Calculated properties

Compound  Space group  Functional  Remark  Result
Cr5Co  Cmmm, no. 65  r2SCAN  doubtful  cell volume (12 atoms) 148.7 Å³; volume per atom 12.39 Å³
Pb2HgS2Te  I4mm  PBE  -  conventional cell volume 357.2 Å³; number of formula units Z 2
Mg2CdAs2  Cm  r²SCAN+rVV10  -  volume of the unit cell 433.2 Å³; number of formula units Z 4
RbPb2Cl5  P21/c, no. 14  HSEsol  -  conventional cell volume (32 atoms) 884.5 Å³